DFT results

We ran r2SCAN+rVV10 on F$_7$GeLiMn (P3) and found that its calculated density is 4.00 g/cm^3.